amorphous In2O3, interstitial N, mean over sites; HSE06 (remark: this method missed its lab check; a learned potential made the glass); vertical defect level above Ev, charge state 0 to +1: 0.89 eV; vertical trap depth below the conduction band edge for q = 0 → +1: 1.21 eV; vertical defect level above Ev, charge state -1 to 0: 0.94 eV; vertical trap depth below the conduction band edge for q = -1 → 0: 1.17 eV; vertical defect level above Ev, charge state -3 to -2: 1.21 eV; vertical trap depth below the conduction band edge for q = -3 → -2: 0.90 eV
Cr₃K₂O₁₀ (P2₁/c, No. 14), neutral vacant O site (VO) (site 9 of 10), 60-atom cell; HSE12; calculated largest Eg near the Fermi energy: 3.892 eV; calculated occupied-unoccupied gap: 3.892 eV